DFT results

According to r²SCAN, Pd2Au3 in Cmcm has a colour CIELAB (L*) of 81, a colour CIELAB (a*) of 0.00, a colour CIELAB (b*) of 5 and a colour CIELAB (C*) of 5.

At the r²SCAN level, Ca3Au2Zn3 in Cmcm shows a colour CIELAB (L*) of 84, a colour CIELAB (a*) of -2, a colour CIELAB (b*) of 5 and a colour CIELAB (C*) of 5.

According to r²SCAN, Y2Cu3In in Fmmm has a colour CIELAB (L*) of 83, a colour CIELAB (a*) of 1, a colour CIELAB (b*) of 23 and a colour CIELAB (C*) of 23.